DFT results

compound, symmetry, method, "unit cell volume (hexagonal axes, Z = 3) [Å³]", volume per atom [Å³]
PbCaS2, R-3m, DFT-PBEsol, 290.5, 24.21